compound; space group; case; method; result
tetragonal ScPt5In2; No. 139; +1.5% biaxial strain in the (001) plane, other dimensions held; r2SCAN meta-GGA; "electronic DOS in a window of about ±0.2 eV centered on the Fermi energy 0.259 states/eV per atom; energy relative to the unstrained structure 8.893 meV per atom; avg. in-plane stress (+ = tension) 5.522 GPa"
monoclinic TaNbO5; No. 11; (010) surface plane, 5.7 Å film; r2SCAN meta-GGA; VBM depth below vacuum 6.44 eV
tetragonal CaHI; No. 129; at 300 K; r2SCAN+rVV10; "phonon frequency below which 50% of the heat is carried 43 cm^-1; phonon frequency below which 90% of the heat is carried 87 cm^-1"
rhombohedral InAl4N2Sb3; No. 160; -; r2SCAN meta-GGA; enthalpy of formation -0.08 eV/atom
monoclinic Cu3VO6; No. 12; -; r2SCAN meta-GGA; "mass per unit volume 5.30 g/cc; signed distance to the hull of all other phases (positive above) 54 meV per atom; energy of cohesion 4.63 eV/atom"
triclinic KRu(PO4)2; No. 2; -; r2SCAN meta-GGA; "average Bader volume of K 20.5 Å^3; average Bader volume of Ru 9.6 Å^3; average Bader volume of P 3.0 Å^3; average Bader volume of O 15.7 Å^3"
tetragonal Y2Co2B2CN; No. 99; -; r2SCAN meta-GGA; electronic density of states at the Fermi level N(E_F) 0.42 per eV per atom
orthorhombic ordered Sn0.75Ge0.25O2; No. 71; -; GW (G0W0@r2SCAN); "computed minimum vertical gap between the valence and conduction bands 3.37 eV; renormalisation factor Z at the valence-band maximum 0.77; quasi-particle pole strength at the conduction band bottom 0.84; computed SOC-corrected band gap 3.37 eV; computed lowest direct energy gap with spin–orbit effects 3.37 eV"